| compound | space group | case | method | remark | net magnetic moment [μB/atom] | expt. |
|---|---|---|---|---|---|---|
| ordered Mg₀.₇₅Zn₀.₂₅O | Cmmm | - | r2SCAN | - | 0.0 | - |
| Eu₂SiO₄ | Pnma | - | r2SCAN | - | 2.0 | saturation moment per atom 1.71 μB (orthorhombic, powder, 0 K) |
| KEu(NH₂)₄ | C2/c | - | r2SCAN | - | 0.4 | - |
| NiRuAs₄ | P2/m | - | r2SCAN | - | 0.1 | - |
| MgLa₂CoO₆ | R3̄ | +0.8% strain applied along the [0001] axis | optB86b-vdW | - | 0.1 | - |
| Ca₃Ir₃Si₈ | F4̄3m | - | r2SCAN | - | 0.0 | - |
| NiAsS | Pmn2₁ | - | r2SCAN | - | 0.2 | - |
| InFeIr₂O₇ | Imma | - | HSE06 | not the ground state; doubtful | 0.3 | - |